First-principles data

According to r2SCAN+rVV10 with HSE06 band edges, interstitial H in In3AsSe6 (space group P-1) has a (+/-) level relative to the valence band maximum of 1.15 eV and a (+/-) level's depth below the conduction band minimum of 0.26 eV.
According to r2SCAN with HSE06 band edges, a vacant vanadium site in scheelite LuVO4 (remark: further charges may be stable) has a (-/2-) level relative to the valence band maximum of 2.65 eV, a (-/2-) level's depth below the conduction band minimum of 1.53 eV, a (2-/5-) level relative to the valence band maximum of 3.02 eV and a (2-/5-) level's depth below the conduction band minimum of 1.15 eV.
According to r2SCAN with HSE06 band edges, substitutional Ni on the Mg site in Ba3MgSb2O9 (space group P63/mmc) has a (2+/+) level relative to the valence band maximum of 0.58 eV, a (2+/+) level's depth below the conduction band minimum of 4.24 eV, a (+/0) level relative to the valence band maximum of 0.84 eV and a (+/0) level's depth below the conduction band minimum of 3.97 eV.
At the r2SCAN with HSE06 band edges level, substitutional N on the Bi site in Zr2Pt2GaBi (space group I-42d) shows a (3-/4-) level relative to the valence band maximum of 1.19 eV and a (3-/4-) level's depth below the conduction band minimum of 0.06 eV.
At the HSE06 level, substitutional C on the O site in CaO2 (space group C2/c) shows a (2+/0) level relative to the valence band maximum of 1.80 eV and a (2+/0) level's depth below the conduction band minimum of 3.51 eV.
At the HSE06 level, a vacant As site in Sr3As4 (space group Fdd2) (16b site (0.09, 0.33, 0.48)) (remark: further charges may be stable) shows a (+/0) level relative to the valence band maximum of 1.12 eV and a (+/0) level's depth below the conduction band minimum of 0.03 eV.
According to r2SCAN with HSE06 band edges, Mg on Y's site in delafossite YCuO2 (space group R-3m) (remark: further charges may be stable) has a (0/-) level relative to the valence band maximum of 0.67 eV and a (0/-) level's depth below the conduction band minimum of 3.24 eV.
At the r2SCAN with HSE06 band edges level, antisite S on the Hg sublattice in HgBeS2 (space group Pna21) shows a (2+/+) level relative to the valence band maximum of 0.26 eV, a (2+/+) level's depth below the conduction band minimum of 2.31 eV, a (+/0) level relative to the valence band maximum of 0.80 eV, a (+/0) level's depth below the conduction band minimum of 1.77 eV, a (0/-) level relative to the valence band maximum of 1.57 eV and a (0/-) level's depth below the conduction band minimum of 1.01 eV.